Within DFT-HSE06, double perovskite NbScBa2O6 is found to have a cell volume V of 554.8 Å³, a number of formula units Z of 4 and a volume per atom of 13.87 Å³. Within r²SCANh, Cr11Si24Sb (F222, no. 22) is found to have a unit cell volume (144 atoms) of 1729 Å³. Within DFT-HSE06, GaAl3N4 (Amm2, no. 38) is found to have a conventional cell volume (16 atoms) of 177.1 Å³. Within DFT-HSE06, ZrPtNi4 (F-43m) is found to have a unit-cell volume (Z = 4) of 303.0 Å³. Within PBE+U, NiErO3 (Pnma, no. 62) is found to have a volume of the conventional unit cell of 215.4 Å³, a number of formula units Z of 4 and a volume per atom of 10.77 Å³. Cu3Pd12Sb4 (P6_3/m, no. 176) was studied in DFT-r2SCAN, where its unit cell volume (Z = 2) equals 599.6 Å³. Ti12Li8B32F (P-6m2, no. 187) was studied in DFT-r2SCAN, where its unit cell volume (53 atoms) equals 495.5 Å³. SnC (P42/mnm) was studied in DFT-r2SCAN, where its cell volume equals 135.0 Å³, its number of atoms in the cell equals 8 and its volume per atom equals 16.88 Å³. Within PET-OMat-S (machine-learned potential), Ag3LaSi (I4mm, no. 107) is found to have a unit cell volume of 215.5 Å³, a number of atoms in the cell of 10 and a volume per atom of 21.55 Å³. Within DFT-PBEsol, SnMg2SiP4 (I-4, no. 82) is found to have a cell volume V of 363.6 Å³ and a number of atoms in the cell of 16. Within PBE+D3(BJ), Zn6P3BrCl2 (P31m, no. 157) is found to have a cell volume of 271.4 Å³ and a number of atoms in the cell of 12. CdBi6Te4 (P3m1, no. 156) was studied in r²SCAN+rVV10, where its volume of the unit cell (Z = 1) equals 374.5 Å³. Within DFT-PBEsol, Hf5In3 (Cmmm) is found to have a unit cell volume (Z = 2) of 336.4 Å³. SnO2 (Fd-3m, no. 227) was studied in MACE-MPA-0 (machine-learned potential), where its unit cell volume (Z = 16) equals 738.3 Å³. Within DFT-PBEsol, Ni2Cu2Ti (I4/mmm, no. 139) is found to have a volume of the unit cell of 119.1 Å³, a number of atoms in the cell of 10 and a volume per atom of 11.91 Å³. Bi4HfYCa2 (P2/m, no. 10) was studied in r²SCAN+rVV10, where its volume of the conventional unit cell equals 246.6 Å³ and its number of atoms in the cell equals 8. WZrSi4 (F222, no. 22) was studied in DFT (LDA), where its unit cell volume equals 348.9 Å³ and its number of formula units Z equals 4. Bi5Sc10Sb3Te2 (Amm2, no. 38) was studied in DFT-r2SCAN, where its unit cell volume (Z = 2) equals 1054 Å³. CoV11 (Immm, no. 71) was studied in MEAM (force field), where its unit cell volume (24 atoms) equals 323.5 Å³. Within PBE+D4, CuAlCl4 (P2/m) is found to have a unit cell volume of 124.6 Å³ and a number of formula units Z of 1. Within DFT-HSE06, Ca2ScAgTe4 (P2/m) is found to have a unit cell volume (8 atoms) of 235.7 Å³ and a volume per atom of 29.47 Å³. Mg4NSbBr2 (I-4m2, no. 119) was studied in PBE+D3, where its unit cell volume (Z = 2) equals 344.0 Å³. Within vdW-DF-cx, Be4TeSe3 (P-43m, no. 215) is found to have a cell volume (8 atoms) of 147.8 Å³. Within r²SCAN+rVV10, NiLaGe2 (Pnma, no. 62) is found to have a cell volume (16 atoms) of 309.3 Å³ and a volume per atom of 19.33 Å³.